First-principles data

* Mg2SnTe4 in No. 121: optPBE-vdW cell volume V 519.2 Å³, number of formula units Z 2
* Sc3InO2 in Pmmn: r2SCAN cell volume V 215.8 Å³, number of atoms in the cell 12
* rock-salt molybdenum mononitride: PBE cell volume V (8 atoms) 81.60 Å³
* Ta2Ru3C2N3 in No. 156: PBEsol cell volume V 106.0 Å³, number of atoms in the cell 10
* HfVO4 in No. 65: MACE-MPA-0 (machine-learned potential) cell volume V (Z = 2) 139.6 Å³
* AuCdSb in No. 216: PET-OMat-S (machine-learned potential) cell volume V (Z = 4) 301.0 Å³
* InGa3Se4 in P3m1: PBE+D3(BJ) cell volume V (8 atoms) 205.9 Å³
* Mg3Pd2Ga2 in No. 166: r2SCAN cell volume V (hexagonal axes, 21 atoms) 357.8 Å³
* monoclinic disilver carbonate: r2SCAN cell volume V (12 atoms) 150.1 Å³, volume per atom 12.51 Å³
* Pb4MgSe2Te3 in No. 107: r2SCAN+rVV10 cell volume V 613.5 Å³, number of formula units Z 2
* In2TeS2 in I41md: r2SCAN+rVV10 cell volume V (Z = 4) 619.6 Å³, volume per atom 30.98 Å³
* Zn4SSe2Te in Pm: Stillinger-Weber (force field) cell volume V 188.6 Å³, number of atoms in the cell 8
* SrPbTeO6 in No. 149: optB86b-vdW cell volume V 138.6 Å³, number of atoms in the cell 9
* HgCN2 (mercuric cyanamide) in No. 166: r2SCAN cell volume V (hexagonal axes) 170.5 Å³, number of formula units Z 3
* W2MoO9 in Cmmm: PET-MAD-S 1.6 (machine-learned potential) cell volume V (24 atoms) 357.5 Å³
* LiAgTa2O6 in No. 146: HSE06 cell volume V (hexagonal axes) 347.5 Å³, number of atoms in the cell 30
* Pd4Pt2Ge3 in No. 38: HISS cell volume V (Z = 2) 268.9 Å³
* Cd3Ga2GeO8 in No. 8: PBE cell volume V (Z = 2) 356.2 Å³, volume per atom 12.72 Å³
* TaW2Cu in No. 225: PET-MAD-S 1.6 (machine-learned potential) cell volume V (16 atoms) 246.2 Å³
* Nb2TaCN2 in No. 107: PBEsol cell volume V 128.4 Å³, number of formula units Z 2
* Mo2ZnC in No. 187: PBEsol cell volume V 50.99 Å³, number of atoms in the cell 4
* MgCd2BeS4 in No. 6: SevenNet-0 (machine-learned potential) cell volume V 177.4 Å³, number of formula units Z 1
* Ag2CuAl2 in No. 107: HSE06 cell volume V 157.4 Å³, number of atoms in the cell 10
* RbMoBr3 in No. 15: r2SCAN+U+rVV10 cell volume V (20 atoms) 661.8 Å³
* HgZnSeTe in R3m: MACE-MPA-0 (machine-learned potential) cell volume V (hexagonal axes) 294.4 Å³, number of formula units Z 3
* Sr2Fe2Ge2N in No. 12: r2SCAN cell volume V 274.0 Å³, number of formula units Z 2
* CdMnOS in No. 129: PBEsol (remark: not the ground state) cell volume V 131.7 Å³, number of atoms in the cell 8, volume per atom 16.47 Å³
* NiAl4Ge in P4/mmm: r2SCAN cell volume V 99.94 Å³, number of formula units Z 1, volume per atom 16.66 Å³
* KAlHf2O6 in No. 123: PBEsol cell volume V (Z = 1) 130.4 Å³
* Mo2RuCu in No. 99: PET-OMat-S (machine-learned potential) cell volume V 57.66 Å³, number of formula units Z 1, volume per atom 14.41 Å³
* KTb2NiO5 in No. 62: r2SCAN+U cell volume V 480.2 Å³, number of atoms in the cell 36
* SbB6N7 in No. 42: r2SCAN+D3(BJ) cell volume V (Z = 4) 566.4 Å³